InRh₄Sr₂Sb₃ (P4̄m2) by DFT (r2SCAN) → mean atomic volume 22.0 Å³/atom
Ga₂InTi₃ (P4/mmm) by DFT-LDA → mean atomic volume 15.7 Å³/atom